Calculated properties

## MgSn$_{5}$Br$_{12}$ (space group No. 12)
r²SCAN+rVV10 results
ΔE$_{hull}$: 50 meV per atom
atomization energy per atom: 2.98 eV per atom
ρ$_{calc}$: 4.47 g/cm^3
formation energy E$_{f}$ calculated with spin–orbit coupling (SOC): -0.918 eV per atom

## Na$_{3}$Tl$_{3}$NiBr$_{8}$ (space group No. 166)
r²SCAN+U+rVV10 results
ΔE$_{hull}$: 53 meV per atom
ρ$_{calc}$: 4.92 g/cm^3
formation energy E$_{f}$ calculated with spin–orbit coupling (SOC): -1.146 eV per atom

## UAc₃Na₃S₈ (space group R-3m)
r²SCAN+rVV10 results
ΔE$_{hull}$: 77 meV per atom
atomization energy per atom: 5.06 eV per atom
ρ$_{calc}$: 4.95 g/cm^3
formation energy E$_{f}$ calculated with spin–orbit coupling (SOC): -2.028 eV per atom

## Cs$_{2}$RbUF$_{8}$ (space group No. 119)
r²SCAN+U results
ΔE$_{hull}$: 10 meV per atom
ρ$_{calc}$: 4.84 g/cm^3